[r2SCAN+U] K3U4O12 (R-3m): total magnetic moment per atom = 0.00 μ_B/atom
[r²SCAN] CoCu₂Ba₂O₂S₂ (I4/mmm, No. 139): size of the S NMR quadrupolar coupling CQ = 1.66 MHz, frequency of the uppermost S NQR line = 0.952 MHz
[r2SCAN+rVV10 shifted to the HSE06 gap] C10H7BF2N2O2 (P-1): RI at 589 nm (vibration direction 51° from a) = 1.48, RI at 589 nm (vibration direction 39° from a) = 1.87, index of refraction at 41° to the b-axis for a wavelength of 589 nm = 2.40
[r²SCAN] Hf₃Sc₄O₁₂ (P1̄, No. 2): E above hull = 15 meV atom⁻¹, E_coh per atom = 7.46 eV per atom, calculated density = 6.83 g/cm^3, heat of formation with spin-orbit effects included = -3.814 eV per atom
[HSE] Zn₂MgTe₃ (P3m1, No. 156): calculated minimum vertical band gap = 2.250 eV
[r²SCAN] NbInS₂ (P6₃/mmc, No. 194): volume per atom = 20.4 Å3/atom
[r2SCAN+U] PuPaLi₂Cl₈ (P1̄, No. 2): μ_Pa = 1.22 μ_B, μ_Pu = 5.19 μ_B
[r2SCAN+rVV10] Pb₃Ag (P4/mmm, No. 123), (110) facet: work function φ = 4.00 eV
[r2SCAN+rVV10] CuPdVP₂ (Pmn2₁, No. 31): formation energy = -0.52 eV per atom
[r2SCAN+U+rVV10] CuPbKBr₅ (C2/c, No. 15): number of electrons in occupied 3p states per K atom = 6.0, occupied K 3p band center relative to the valence band maximum = -12.60 eV, number of electrons in occupied 6s states per Pb atom = 1.9, occupied Pb 6s band center relative to the valence band maximum = -6.58 eV, number of electrons in occupied 6p states per Pb atom = 1.4, number of electrons in occupied 3d states per Cu atom = 9.5
[r²SCAN] Sr3Pt7Sn2 (R-3m): calculated band gap with SOC = 0.00 eV
[r²SCAN] NiPd5As4 (C2/m): ρλ along the worst axis = 18.7 ×10⁻¹⁶ Ω m²
[r²SCAN] SmB₂C₂ (P4/mbm, No. 127): formation energy = -0.53 eV per atom
[r2SCAN+U] FeGd₃O₆ (Cmc2₁, No. 36): one-dimensional rms displacement of Gd atoms at 298 K = 0.066 angstrom, one-dimensional rms displacement of Fe atoms at 298 K = 0.070 angstrom, one-dimensional rms displacement of O atoms at 298 K = 0.080 angstrom
[r²SCAN] SnAuLa₃S₇ (P6₃, No. 173) (remark: signs depend on the cell's orientation): piezoelectric coefficient d14 = 2.2 pC/N, piezoelectric coefficient d15 = 4.6 pC/N, piezoelectric coefficient d31 = 9.8 pC/N, piezoelectric coefficient d33 = -22.7 pC/N
[r2SCAN+U and HSE06] TiCrF₆ (P1̄, No. 2): maximum polar LO phonon wavenumber = 711 cm^-1
[r²SCAN] Eu₆PoO₁₂ (R3̄, No. 148): E above hull = 0.0 meV atom⁻¹, E_coh per atom = 5.33 eV per atom, calculated density = 7.78 g/cm^3, heat of formation with spin-orbit effects included = -2.721 eV per atom
[HSE] C₁₃H₁₂O₂ (P1̄, No. 2): calculated lowest direct bandgap = 2.61 eV, calculated band gap with SOC = 2.61 eV
[PET-MAD-S 1.6 (machine-learned potential)] NbPt (Amm2), -0.5% uniaxial strain along [001]: volume per atom = 16.6 Å3/atom
[r2SCAN+rVV10] C₃₄H₂₈Cl₄Cu₂N₂O₈ (P1̄, No. 2): elastic stiffness constant C44 = 3.6 GPa, elastic stiffness constant C55 = 3.2 GPa, elastic stiffness constant C66 = 5.9 GPa, elastic stiffness constant C14 = -0.6 GPa, elastic stiffness constant C15 = -1.4 GPa, elastic stiffness constant C16 = 0.1 GPa
[r²SCAN] Li2TaNbO4 (P-6m2), at 300 K: cubic-to-harmonic force ratio in percent at classical thermal displacements = 11, Γ_4ph as a percentage of Γ_total for heat-carrying phonons = 13, percentage contribution of tunneling to thermal conductivity = 1
[r²SCAN] Pt₃CaP (P4/nmm, No. 129): Ca-projected ⟨ωph⟩ = 164 cm^-1, Pt-projected ⟨ωph⟩ = 98 cm^-1, P-projected ⟨ωph⟩ = 333 cm^-1
[r2SCAN+U] GaFeZnO₄ (Imma, No. 74): rms displacement of Ga along the a axis at 298 K = 0.059 angstrom, b-axis RMS displacement of Ga at 298 K = 0.068 angstrom, Ga c-axis RMS displacement at 298 K = 0.063 angstrom, rms displacement of O along the a axis at 298 K = 0.068 angstrom, b-axis RMS displacement of O at 298 K = 0.069 angstrom, O c-axis RMS displacement at 298 K = 0.069 angstrom
[HSE06+D3] titanium trisulfide (TiS₃) (P2₁/m, No. 11), Vac_S⁰, S-rich: E_f = 0.55 eV